Calculated properties

| Compound | Space group | Functional | Volume [Å³ per atom] |
|---|---|---|---|
| VAl28 | I-43m | r²SCAN | 16.2 |